Calculated properties

An O vacancy in hafnium orthosilicate (HfSiO4) [I41/amd, no. 141] was studied in PBE0, where its E(2+/0) - E_VBM equals 3.72 eV and its E(0/2-) - E_VBM equals 6.75 eV.

Within r2SCAN with HSE06 band edges, a La vacancy in lanthanum disilicate (La2Si2O7) [P1, no. 1] (1a site at (0.06, 0.53, 0.48)) is found to have an E(+/0) - E_VBM of 0.99 eV, an E_CBM - E(+/0) of 5.17 eV, an E(2-/3-) - E_VBM of 1.96 eV and an E_CBM - E(2-/3-) of 4.20 eV.

A N substitutional on Te in Ag2SiTe4Zn [I-4, no. 82] was studied in DD-RSH-CAM, where its E(0/-) - E_VBM equals 0.04 eV and its E_CBM - E(0/-) equals 1.77 eV.

Within HSE06, a F substitutional on Se in Cd4SeTe3 [R3m, no. 160] is found to have an E(+/0) - E_VBM of 1.18 eV and an E_CBM - E(+/0) of 0.01 eV.

A S substitutional on F in BaF7Ta [Pa-3, no. 205] (Wyckoff position 24d at (0.05, 0.12, 0.26)) was studied in HSE06 (remark: further charges may be stable), where its E(3+/+) - E_VBM equals 3.28 eV, its E_CBM - E(3+/+) equals 4.79 eV, its E(+/0) - E_VBM equals 3.89 eV, its E_CBM - E(+/0) equals 4.17 eV, its E(0/-) - E_VBM equals 4.86 eV and its E_CBM - E(0/-) equals 3.21 eV.

Within r2SCAN, P on C's site next to interstitial N in 4H-SiC [P63mc] is found to have an E(2+/0) - E_VBM of 0.48 eV.

Te on the Cd site in CdMgTe2 [Pmc21, no. 26] was studied in r2SCAN+rVV10 with HSE06 band edges, where its E(2+/+) - E_VBM equals 0.29 eV, its E_CBM - E(2+/+) equals 2.13 eV, its E(+/0) - E_VBM equals 0.60 eV, its E_CBM - E(+/0) equals 1.81 eV, its E(0/2-) - E_VBM equals 1.58 eV and its E_CBM - E(0/2-) equals 0.83 eV.

Within HSE06, a Li substitutional on Ga adjacent to a Mg substitutional on Ga in gallium(III) nitride (GaN) is found to have an E(-/2-) - E_VBM of 1.00 eV, an E_CBM - E(-/2-) of 2.20 eV, an E(2-/3-) - E_VBM of 1.97 eV and an E_CBM - E(2-/3-) of 1.22 eV.

Within HSE06, interstitial Zn in zinc antimonate (ZnSb2O6) [P42/mnm, no. 136] (remark: further charges may be stable) is found to have an E(2+/+) - E_VBM of 2.67 eV, an E_CBM - E(2+/+) of 0.10 eV, an E(+/0) - E_VBM of 2.74 eV and an E_CBM - E(+/0) of 0.03 eV.

Interstitial H in Ba2InSbO6 [Fm-3m] was studied in HSE06, where its E(+/0) - E_VBM equals 2.62 eV and its E_CBM - E(+/0) equals 0.00 eV.

Within HSE06, F on Te's site in Cu2CdGeTeS3 [Cm] is found to have an E(+/-) - E_VBM of 0.91 eV and an E_CBM - E(+/-) of 0.29 eV.

Within HSE06, a Ca vacancy in CaGeMg3N4 [Cm, no. 8] is found to have an E(-/2-) - E_VBM of 1.06 eV and an E_CBM - E(-/2-) of 1.26 eV.

A Cl substitutional on S in BaPd2S4 [P21/m, no. 11] (on the 2e position, fractional coordinates 0.8, 0.25, 0.51) was studied in r2SCAN with HSE06 band edges, where its E(+/0) - E_VBM equals 0.74 eV, its E_CBM - E(+/0) equals 1.04 eV, its E(0/-) - E_VBM equals 1.27 eV and its E_CBM - E(0/-) equals 0.51 eV.

Within HSE06, a Sn vacancy in strontium stannate (SrSnO3) [Imma, no. 74] (remark: further charges may be stable; The perfect crystal gains by a distortion that a defect or a carrier set off in another calculation, so it is probably unstable at 0 K, and these numbers are for the undistorted form) is found to have an E(3+/2+) - E_VBM of 1.08 eV, an E_CBM - E(3+/2+) of 2.39 eV, an E(2+/0) - E_VBM of 1.28 eV and an E_CBM - E(2+/0) of 2.19 eV.

Within HSE06, Zr on Y's site in Ba2Y(CO3)2F3 [Pbcn] (remark: further charges may be stable) is found to have an E(+/0) - E_VBM of 5.24 eV, an E_CBM - E(+/0) of 2.12 eV, an E(0/3-) - E_VBM of 6.25 eV and an E_CBM - E(0/3-) of 1.12 eV.

Within r2SCAN+rVV10 with HSE06 band edges, Ga on Cu's site in Cu3Ga3Te4Se2 [C2] (site 4c at 0.04 0 0.29) (remark: further charges may be stable) is found to have an E(2+/0) - E_VBM of 0.72 eV and an E_CBM - E(2+/0) of 0.59 eV.